DFT results

compound & symmetry & functional & remark & result \\
\hline
LaNiNb2O7F & P4/mmm & GGA-PBEsol & - & volume of the conventional unit cell 170.7 Å³; number of atoms in the cell 12; volume per atom 14.23 Å³ \\
C2 I2 O2 Os1 & Cc & r²SCAN+rVV10 & - & conventional cell volume (28 atoms) 619.1 Å³ \\
Ge6 Ir7 Tm4 & Im$\bar{3}$m & r²SCAN & - & cell volume (Z = 2) 569.5 Å³ \\
Sc3Ga2Al3As8 & Cmm2 & GGA-PBEsol & - & conventional cell volume 789.8 Å³; number of formula units Z 2; volume per atom 24.68 Å³ \\
wurtzite BP & P63mc & GGA-PBEsol & - & cell volume V (4 atoms) 46.18 Å³ \\
platinum sesquisulfide & R$\bar{3}$m & optB86b-vdW & - & unit cell volume (hexagonal axes, Z = 6) 537.3 Å³; volume per atom 17.91 Å³ \\
Ir1 Rh3 & I4/mmm & PET-MAD-S 1.6 (machine-learned potential) & - & cell volume (8 atoms) 110.7 Å³ \\
Hf4Fe3Cu & P4/mmm & r²SCAN & - & conventional cell volume (Z = 1) 127.0 Å³; volume per atom 15.88 Å³ \\
As1 Ga1 P1 Tl1 & P222$_{1}$ & MACE-MPA-0 (machine-learned potential) & - & volume of the unit cell 205.2 Å³; number of atoms in the cell 8 \\
cubic perovskite cesium cadmium fluoride & Pm$\bar{3}$m & PET-MAD-S 1.6 (machine-learned potential) & - & cell volume (Z = 1) 89.47 Å³ \\
As1 Cu2 Mn2 Sb1 & P4mm & PET-OMat-S (machine-learned potential) & not the ground state & unit cell volume 90.05 Å³; number of atoms in the cell 6; volume per atom 15.01 Å³ \\
Co2 Sc1 Zr3 & Pmc2$_{1}$ & r²SCAN & - & volume of the conventional unit cell (Z = 2) 228.7 Å³; volume per atom 19.06 Å³ \\
Li2 Se3 Sn1 & C2/m & r²SCAN & - & unit cell volume 512.2 Å³; number of atoms in the cell 24; volume per atom 21.34 Å³ \\
lutetium carbodiimide & P6/mmm & r²SCAN+D3 & - & cell volume V 182.6 Å³; number of atoms in the cell 11; volume per atom 16.60 Å³ \\
C3 Pb1 Sn2 & P3m1 & GGA-PBE & - & cell volume V 106.0 Å³; number of atoms in the cell 6; volume per atom 17.66 Å³ \\
KCdF3 & R-3c & vdW-DF3-opt2 & - & unit cell volume (hexagonal axes) 491.1 Å³; number of formula units Z 6 \\
Cs4 Li2 Na2 Se1 Te3 & Fmm2 & LDA & - & unit-cell volume 1598 Å³; number of formula units Z 4 \\
Al3 As1 B3 N3 P2 & P1 & PET-OMat-S (machine-learned potential) & - & unit cell volume (Z = 2) 289.3 Å³ \\
Ca3As4 & Fdd2 & r²SCAN & - & unit-cell volume 1389 Å³; number of formula units Z 8; volume per atom 24.80 Å³ \\
Al1 As4 Ga2 In1 & Pmm2 & CAM-B3LYP & - & unit-cell volume (8 atoms) 191.9 Å³ \\
Al1 Fe1 Ga4 & I4/mcm & r²SCAN & - & cell volume V 379.2 Å³; number of atoms in the cell 24 \\
Ga1 Hf1 Hg1 & P$\bar{6}$m2 & PET-OMAD-S (machine-learned potential) & - & unit-cell volume (3 atoms) 55.72 Å³ \\
Ba2 Tl1 Zn7 & P$\bar{4}$m2 & GGA-PBEsol & - & unit cell volume 222.4 Å³; number of atoms in the cell 10 \\
FeSi-type ruthenium monosilicide & - & PET-OMat-S (machine-learned potential) & - & volume of the unit cell (Z = 4) 106.1 Å³; volume per atom 13.26 Å³ \\